First-principles data

crystal	space group	functional	result
Y2GeSiO7	Cm	MACE-MPA-0 (machine-learned potential)	unit-cell volume (22 atoms) 307.5 Å³; volume per atom 13.98 Å³
alpha-SrAl2O4	-	DFT-r2SCAN	cell volume V (Z = 4) 383.3 Å³